r2SCAN meta-GGA gives VNi2Al3 [P4/mmm] a conventional cell volume (6 atoms) of 75.14 Å³.

GGA-PBEsol predicts that Pb2SSe [P4/mmm] has a cell volume of 108.4 Å³ and a number of formula units Z of 1.